Ba3In2MoO9 (Immm)
functional: r2SCAN meta-GGA
K0: 140 GPa

IrOSc3 (Pm-3m)
functional: r2SCAN meta-GGA
CIELAB lightness L*: 73
a*: 2
color parameter b*: -3
C*ab: 4

AuInNb (P6_3/mmc)
functional: SCAN
density of states N(E) averaged over approximately EF ± 0.2 eV: 0.802 states/eV per atom

ordered W0.25Mo0.75B (Amm2)
functional: r2SCAN meta-GGA
real part of the dielectric function at 633 nm: -9.8
imaginary permittivity ε″ at 633 nm: 20

RuS2(100) covered by TiAl(110)
functional: r2SCAN+rVV10
shortest interatomic distance across the interface: 2.30 Å
potential step due to the interface dipole: -0.29 eV

Co2La2PbSi (P4mm), on the lattice of La2Co2GeSi
functional: r2SCAN meta-GGA
theoretical band-gap energy: 0.00 eV

Co2GaY2 (1 0 0) (Cmmm), 5.6 Å film
functional: MACE-MPA-0 (machine-learned potential)
surface energy σ: 1.39 J m-2

CuCdCl4·4H2O (P-1)
functional: HSE06 hybrid DFT
theoretical band-gap energy: 3.56 eV

C2/m TaAs2(20-1) on P63/mmc CuAlO2(10-10)
functional: r2SCAN+rVV10
remark: this method failed a lab check: work of separation
work of separation (WoS): 0.66 J m-2

ordered K0.6Na0.4I0.6Br0.4 (I4/mmm)
functional: r2SCAN+rVV10
electron effective mass m*: 0.41 m0

AsPtY (P6_3/mmc), hole transport
functional: r2SCAN+SOC
remark: The undoped crystal's own electrons and holes change the coefficient by 10 μV/K or more up to 10²¹ per cm³ at 300 K, up to 10²¹ at 600 K and up to 10²¹ at 900 K, and the second set's often at heavier doping and lower temperature too. Those values, of which some even have their sign reversed, hang on the overlap, and on giving electrons and holes the same relaxation time. r2SCAN can close a real gap
Seebeck coefficient α for a doping density of 1e+18/cm³ at 900 K: -15 uV/K
Seebeck coefficient α for a doping density of 1e+19/cm³ at 900 K: -15 uV/K
Seebeck coefficient α for a doping density of 1e+20/cm³ at 900 K: -15 uV/K
Seebeck coefficient α for a doping density of 1e+21/cm³ at 900 K: -14 uV/K

Ta6VW (I4/mmm)
functional: r2SCAN meta-GGA
DOS at EF: 0.89 per eV per atom

InIr2Sc (Fm-3m)
functional: r2SCAN meta-GGA
elastic-constant Debye temperature TD: 304.6 K

OPbZr3 (Cmcm)
functional: SevenNet-0 (machine-learned potential)
remark: without LO-TO splitting
top zone-centre optical mode: 487 cm-1

PtS5Ta (Cmcm)
functional: HSE06+SOC
intrinsic c-axis thermopower at 300 K: 9 uV/K
intrinsic c-axis thermopower at 600 K: 16 uV/K
intrinsic c-axis thermopower at 900 K: 16 uV/K

Ba2Ag3In4Ga (P-4m2)
functional: r2SCAN meta-GGA
DOS at EF: 0.50 per eV per atom